- Sc4NiZnGa2 (space group R-3m): r2SCAN resistivity times mean free path along worst axis 19.9 ×10⁻¹⁶ Ω m²